ScCr2B4 [Immm], no spin / r2SCAN / shear elastic modulus 216 GPa / Young's modulus 505 GPa
KBaAg4 [P6/mmm] / r2SCAN / shear elastic modulus 13 GPa / Young's modulus 33 GPa